Calculations on Ta$_2$NbAl$_5$ (I4/mmm, #139) with PET-OMAD-S (machine-learned potential) yield a cell volume (16 atoms) of 256.4 Å³.

Calculations on Sr$_8$H$_8$I$_5$Br$_3$ (Pm, #6) with r²SCAN yield a cell volume of 606.7 Å³ and a number of formula units Z of 1.

With SG4, we obtain for CsRbLi$_2$Se$_2$ (P4mm, #99) a cell volume of 163.2 Å³, a number of formula units Z of 1 and a volume per atom of 27.20 Å³.

Calculations on 1T-SnSe2 (P-3m1) with LDA yield a cell volume (Z = 1) of 73.58 Å³.